Computed values

orthorhombic Np₂Pt₃Si₄ in No. 63 | PBEsol | unit cell volume (Z = 4): 620.3 Å³
monoclinic Eu₂Ca₄Sn₃Pb₅ in No. 5 | MACE-MPA-0 (machine-learned potential) | unit cell volume (Z = 2): 917.7 Å³
rhombohedral Mg₃Cu₄S₅Se₂ in No. 160 | r2SCAN | unit cell volume (hexagonal axes, 42 atoms): 854.5 Å³
tetragonal Fr₂SnI₄ in No. 139 | PET-MAD-S 1.6+D3(BJ) (machine-learned potential) | unit cell volume (14 atoms): 724.2 Å³
tetragonal Sr₂CuSO₆ in No. 87 | r2SCAN | unit cell volume: 219.9 Å³ | number of formula units Z: 2
rhombohedral Na₂Sr₂NF₃ in No. 166 | r²SCAN+rVV10 | unit cell volume (hexagonal axes, 24 atoms): 372.2 Å³ | volume per atom: 15.51 Å³
orthorhombic SrZnO₂ in No. 63 | r²SCAN+U | unit cell volume: 237.0 Å³ | number of formula units Z: 4 | volume per atom: 14.81 Å³
Sc4FeIn in C2/c | r2SCAN | unit cell volume (24 atoms): 535.0 Å³